DFT-r2SCAN gives Ag3Al in I4/mmm an absorptive part of the interband relative permittivity at 0.5 eV of 7.2, an absorptive part of the interband relative permittivity at 0.75 eV of 15, an absorptive part of the interband relative permittivity at 1 eV of 9.5, an absorptive part of the interband relative permittivity at 1.25 eV of 6.2, an absorptive part of the interband relative permittivity at 1.5 eV of 6.8 and an absorptive part of the interband relative permittivity at 2 eV of 7.3. r²SCAN+rVV10 with HSE06 band edges gives a bilayer with Mo$_x$W$_{1-x}$Se$_2$ (x = 0.75) on top of ZrS$_2$ (remark: this method failed a lab check: barrier for holes) a valence band offset ΔE$_v$ (positive if lower in Mo$_{0.75}$W$_{0.25}$Se$_2$) of -1.40 eV. r²SCAN+U gives Li2Mn3Cl8 in Cmce a computed band gap E$_g$ of 4.4 eV. r²SCAN+U gives I$_6$NaNp in R$\bar{3}$, #148 an energy above the convex hull of 143 meV/atom and a mass per unit volume of 4.88 g/cc. r²SCAN with HSE06 band edges predicts that an oxygen-site vacancy (V$_\text{O}$) in CaGa$_4$O$_7$ in C2/c, #15 (site 4e at 0 0.46 0.25) (remark: further charges may be stable) has a (2+/0) thermodynamic transition level above the valence band edge of 2.60 eV and a (2+/0) thermodynamic transition level below the conduction band edge of 1.88 eV. DFT-r2SCAN gives perovskite PrRuO3 an elastic modulus c$_{11}$ of 296 GPa, an elastic modulus c$_{12}$ of 160 GPa, an elastic modulus c$_{13}$ of 181 GPa, an elastic modulus c$_{22}$ of 331 GPa, an elastic modulus c$_{23}$ of 133 GPa and an elastic modulus c$_{33}$ of 231 GPa. r²SCAN+U+rVV10 predicts that MnO$_2$ in P6$_3$mc, #186 has a spontaneous magnetization of 1.12 T. DFT-r2SCAN predicts that B$_4$FeGd in Pbam, #55 has a n(Gd 5d) per atom summed over filled states of 2.1, a DOS-weighted average of E − E$_F$ over occupied Gd 5d states of -4.22 eV, a n(Gd 4f) per atom summed over filled states of 7.1, a DOS-weighted average of E − E$_F$ over occupied Gd 4f states of -4.35 eV, a n(Fe 3d) per atom summed over filled states of 6.7 and a DOS-weighted average of E − E$_F$ over occupied Fe 3d states of -2.48 eV. r²SCAN+rVV10 gives Cs$_2$HfS$_4$Zn in Fddd, #70 an occupied S 3p band center relative to the valence band maximum of -1.34 eV. HSE06 + spin-orbit coupling predicts that Ba$_3$P$_4$ in Fdd2, #43 has an intrinsic carrier density at 600 K of 2.1e+15 per cm³ and an intrinsic carrier density at 900 K of 1.8e+17 per cm³. r²SCAN+rVV10 predicts that Ba3SrNi in Cc has a shear modulus G of 7.2 GPa, a modulus of elasticity in tension of 17.9 GPa, a transverse contraction ratio of 0.23, a mass per unit volume of 3.75 g/cc, a bulk modulus of elasticity of 11.2 GPa and a universal elastic anisotropy (A$_U$) of 0.63. full matrix elements in PBEsol, on HSE06's bands predicts that As$_3$Be$_2$PSi$_2$ in C2, #5 has a μ$_e$ from full e–ph matrix elements of 590 cm²/Vs. DFT-r2SCAN gives a random substitutional alloy of Fe$_x$Y$_{1-x}$Pd$_3$ (x = 0.5) in Pm$\bar{3}$m, #221 a mean atomic volume of 16 Å^3/atom. Boltzmann equation in PET-MAD, on a structure that the potential relaxed and DFT didn't gives InNaTe$_2$ in I$\bar{4}$2d, #122 (temperature: 300) an orientationally averaged κ$_{ph}$ at T = 300 K from the BTE with MLIP force constants of 0.70 W/m·K, a largest eigenvalue of the κ$_l$ tensor at 300 K (MLIP + BTE) of 0.76 W/m·K, a κ$_L$ along the lowest-κ direction at 300 K (MLIP, BTE) of 0.58 W/m·K, a max-to-min anisotropy ratio of the phonon thermal conductivity at 300 K from BTE calculations with a machine-learned force field of 1.31, a MLIP-BTE average κ$_{lat}$ at 300 K with no isotope scattering of 0.70 W/m·K and a mean frequency-normalised phonon linewidth at 300 K from MLIP-based Boltzmann transport of 5.06 %. r²SCAN+rVV10 predicts that the Mössbauer signal from 121Sb nuclei in Al$_2$Ba$_2$MgSb$_4$ in C2/m, #12 has a mean IS (vs. InSb) of 0.86 mm/s. DFT-r2SCAN predicts that GePtY in Pnma, #62 has a L* of 71, a CIELAB a* (+ red, − green) of -1, a b* (CIELAB color) of 5 and a colour coordinate C* (CIELAB) of 5.